Simulation summary

TaSi₂ (tantalum disilicide) (Cmcm); rev-vdW-DF2; unit cell volume (Z = 4): 181.3 Å³
Cr₂(SO₄)₃ (chromium(III) sulphate) (R-3); PBE+D3 (remark: D3 may have made this false); unit-cell volume (hexagonal axes, 102 atoms): 1310 Å³
TiCo₄Ga (F-43m); r2SCAN meta-GGA; volume of the conventional unit cell (Z = 4): 296.2 Å³; volume per atom: 12.34 Å³
UN (Fm-3m); revPBE; volume of the unit cell: 116.9 Å³; number of formula units Z: 4
Cs2ZnCl3F2 (Amm2); r2SCAN meta-GGA; volume of the conventional unit cell (Z = 2): 436.2 Å³; volume per atom: 27.26 Å³
Ag₂ZnBr₄ (I-4); HSE06 hybrid DFT; unit cell volume: 436.9 Å³; number of formula units Z: 2
CsCdSb (P6₃mc); PBEsol+D3(BJ); volume of the conventional unit cell: 245.5 Å³; number of atoms in the cell: 6
TiNbPd₄ (C2/m); GGA-PBEsol; unit cell volume: 180.2 Å³; number of formula units Z: 2
LaPb₃ (Pm-3m); GGA-PBE; unit cell volume (Z = 1): 122.7 Å³
Sc₂LaAlO₆ (R3); MS2; unit cell volume (hexagonal axes, 30 atoms): 345.7 Å³
Rb₂VBr₂I₄ (I4/mmm); r2SCAN meta-GGA; conventional cell volume: 689.1 Å³; number of atoms in the cell: 18
La₂OS₂ (P4/nmm); optB88-vdW; volume of the conventional unit cell (Z = 2): 241.3 Å³
Ti₁₇Ta₃PtAu₁₁C₁₆ (Cm); r2SCAN meta-GGA; cell volume V (96 atoms): 1229 Å³
C₂₈H₃₂CdO₉ (C2); rVV10 (remark: doubtful: the cell isn't fully relaxed); conventional cell volume: 1281 Å³; number of formula units Z: 2
Sr₃Pd₃Zn₈ (Immm); r2SCAN meta-GGA; unit cell volume: 556.4 Å³; number of atoms in the cell: 28
La₃Y₂ScO₉ (P3m1); HSE06 hybrid DFT; cell volume (15 atoms): 217.1 Å³